{"formula": "AsGa4P3", "sg": "P-43m", "xc": "ensemble Monte Carlo (on r2SCAN's valleys corrected by HSE06)", "maximum drift velocity of electrons [10⁷ cm/s]": 0.89, "field at which electrons reach 90% of their maximum velocity [kV/cm]": 39, "electron mobility along the field by Monte Carlo [cm²/(V s)]": 600, "mean energy of electrons at 100 kV/cm [eV]": 0.179, "mean velocity of electrons over their first 50 nm at 100 kV/cm [10⁷ cm/s]": 0.92, "drift velocity of electrons at 100 kV/cm [10⁷ cm/s]": 0.80}